Formula, Case, Method, Remark, Transition level above valence band (0/-1) [eV], Transition level below conduction band (0/-1) [eV]
3C-SiC, pair made of a vacant Si site and substitutional P on the Si site, HSE06 hybrid DFT, P_Si–v_Si can rearrange into a lower defect, 1.92, 0.31